Simulation summary

HSE06 hybrid DFT gives Nb2VAu9 in P-3m1 a volume of the conventional unit cell of 214.7 Å³ and a number of atoms in the cell of 12.

DFT (PBEsol) predicts that Na2PdC2 in P-3m1 has a volume of the conventional unit cell (5 atoms) of 89.65 Å³.

HISS predicts that Mg2PbSiBi4 in I-4 has a unit cell volume of 566.3 Å³ and a number of atoms in the cell of 16.

DFT (PBEsol) predicts that wurtzite InSb has a conventional cell volume (4 atoms) of 138.6 Å³.